First-principles data

Q: What does DFT-r2SCAN give for cubic Ag3PO4?
A: The highest-frequency O NQR line is 1.50 MHz.

Q: What does DFT-r2SCAN give for orthorhombic PtIrFeTa (Pmmm)?
A: The highest-frequency Ta NQR line is 55.4 MHz, the EFG tensor eigenvalue V_zz for Fe is 4.34 ×10²¹ V/m² and the η_Q(Fe) is 0.39.

Q: What does DFT-r2SCAN give for cubic TbK2IO6 (Fm-3m)?
A: The highest-frequency O NQR line is 2.67 MHz.

Q: What does DFT-r2SCAN give for Sr6IrIn2 (P21/c)?
A: The highest-frequency In NQR line is 15.5 MHz.

Task: estimate the r2SCAN+rVV10 result for cubic GdLiFr2I6 (Fm-3m).
Answer: highest-frequency I NQR line 74.7 MHz